Simulation summary

At the r²SCAN level, Ta5CN4 (space group R-3m, #166) shows a unit cell volume (hexagonal axes, Z = 3) of 322.9 Å³.

At the EAM (force field) level, PtNiCo3 (space group P3m1, #156) shows a unit cell volume (5 atoms) of 63.62 Å³ and a volume per atom of 12.72 Å³.